DFT results

Within AM05, Sr2MnNbO6 in I4/m (remark: other calculations of this phase find no net moment) is found to have a net moment of 3.98 μB/formula unit. Within DFT (r2SCAN), the gold silicide Au3Si in No. 139 is found to have a net moment of 0.00 μB/formula unit. Within DFT (r2SCAN), VW in Pm-3m is found to have a net moment of 0.00 μB/formula unit. Within DFT (PBE), the erbium gold germanide ErAuGe in No. 186 (remark: 4f moments left out) is found to have a net moment of 0.00 μB/formula unit.